[r2SCAN+rVV10] Ba₃Pd₄Bi₂ in C2/m, monoclinic: occupation n_6p per Bi atom = 4.0, normalized first moment of the occupied Bi 6p projected density of states about EF = -2.59 eV
[r2SCAN+rVV10] CsTlY₂S₄ in P6̄m2, hexagonal: occupation n_5p per Cs atom = 5.9, centroid of the occupied Cs 5p PDOS (E_VBM = 0) = -8.56 eV, occupation n_6s per Tl atom = 1.9, centroid of the occupied Tl 6s PDOS (E_VBM = 0) = -4.10 eV, occupation n_6p per Tl atom = 0.9, occupation n_4d per Y atom = 1.7
[r2SCAN meta-GGA] Sc₆Rh₅Si in Cmmm, orthorhombic: occupation n_3d per Sc atom = 1.8, normalized first moment of the occupied Sc 3d projected density of states about EF = -2.64 eV, occupation n_4d per Rh atom = 8.4, normalized first moment of the occupied Rh 4d projected density of states about EF = -2.90 eV, occupation n_3p per Si atom = 3.2, normalized first moment of the occupied Si 3p projected density of states about EF = -3.19 eV
[r2SCAN meta-GGA] Fe2Co4GaSi in R-3m: occupation n_4p per Ga atom = 2.8, normalized first moment of the occupied Ga 4p projected density of states about EF = -4.25 eV, occupation n_3p per Si atom = 3.3, normalized first moment of the occupied Si 3p projected density of states about EF = -4.90 eV
[r2SCAN meta-GGA] SrMnAsF in P4/nmm, tetragonal: occupation n_2p per F atom = 5.8, centroid of the occupied F 2p PDOS (E_VBM = 0) = -6.16 eV
[r2SCAN meta-GGA] Sr2Au3Al4Si in P-4m2: occupation n_5d per Au atom = 9.6, normalized first moment of the occupied Au 5d projected density of states about EF = -5.45 eV, occupation n_3p per Al atom = 2.5, normalized first moment of the occupied Al 3p projected density of states about EF = -3.12 eV, occupation n_3p per Si atom = 3.1, normalized first moment of the occupied Si 3p projected density of states about EF = -3.40 eV
[r2SCAN meta-GGA] Y2RhIrGe2 in Pmc21: occupation n_4s per Ge atom = 1.3, normalized first moment of the occupied Ge 4s projected density of states about EF = -9.32 eV, occupation n_4p per Ge atom = 2.9, normalized first moment of the occupied Ge 4p projected density of states about EF = -3.36 eV
[r2SCAN meta-GGA] Hf₄TiPd in P4/mmm, tetragonal: occupation n_5d per Hf atom = 3.1, normalized first moment of the occupied Hf 5d projected density of states about EF = -1.64 eV, occupation n_3d per Ti atom = 2.8, normalized first moment of the occupied Ti 3d projected density of states about EF = -1.14 eV, occupation n_4d per Pd atom = 9.2, normalized first moment of the occupied Pd 4d projected density of states about EF = -4.00 eV
[r2SCAN meta-GGA] CaLaPt2As2 in P-3m1: occupation n_4s per As atom = 1.6, normalized first moment of the occupied As 4s projected density of states about EF = -11.37 eV, occupation n_4p per As atom = 3.9, normalized first moment of the occupied As 4p projected density of states about EF = -3.30 eV
[r2SCAN meta-GGA] epsilon-Bi2O3 in Pccn: occupation n_6s per Bi atom = 1.7, centroid of the occupied Bi 6s PDOS (E_VBM = 0) = -8.24 eV, occupation n_6p per Bi atom = 1.5, centroid of the occupied Bi 6p PDOS (E_VBM = 0) = -3.16 eV, occupation n_2p per O atom = 5.0, centroid of the occupied O 2p PDOS (E_VBM = 0) = -2.29 eV
[r2SCAN meta-GGA] disodium hexatitanate in C2/m, monoclinic: occupation n_3d per Ti atom = 2.0, centroid of the occupied Ti 3d PDOS (E_VBM = 0) = -2.83 eV, occupation n_2p per O atom = 4.9, centroid of the occupied O 2p PDOS (E_VBM = 0) = -2.01 eV
[r2SCAN meta-GGA] YGa₂Sn in P4/mmm, tetragonal: occupation n_5s per Sn atom = 1.3, normalized first moment of the occupied Sn 5s projected density of states about EF = -7.45 eV, occupation n_5p per Sn atom = 2.5, normalized first moment of the occupied Sn 5p projected density of states about EF = -3.31 eV
[r2SCAN meta-GGA] Sc₂S in Pnma, orthorhombic: occupation n_3d per Sc atom = 2.0, normalized first moment of the occupied Sc 3d projected density of states about EF = -1.72 eV, occupation n_3p per S atom = 4.7, normalized first moment of the occupied S 3p projected density of states about EF = -5.44 eV
[r2SCAN meta-GGA] Sr2GaSn3 in Pmm2: occupation n_4s per Ga atom = 1.3, normalized first moment of the occupied Ga 4s projected density of states about EF = -6.66 eV, occupation n_4p per Ga atom = 2.5, normalized first moment of the occupied Ga 4p projected density of states about EF = -2.78 eV, occupation n_5s per Sn atom = 1.5, normalized first moment of the occupied Sn 5s projected density of states about EF = -7.42 eV
[r2SCAN+rVV10] K₃TlIn₂I₆ in C2/m, monoclinic: occupation n_3p per K atom = 6.0, centroid of the occupied K 3p PDOS (E_VBM = 0) = -13.38 eV, occupation n_6s per Tl atom = 2.0, centroid of the occupied Tl 6s PDOS (E_VBM = 0) = -4.25 eV, occupation n_6p per Tl atom = 0.9, occupation n_5s per In atom = 2.0
[r2SCAN+rVV10] SiSeS in Ima2, orthorhombic: occupation n_3p per Si atom = 2.2, occupation n_4p per Se atom = 4.4, centroid of the occupied Se 4p PDOS (E_VBM = 0) = -2.28 eV, occupation n_3p per S atom = 4.5, centroid of the occupied S 3p PDOS (E_VBM = 0) = -2.87 eV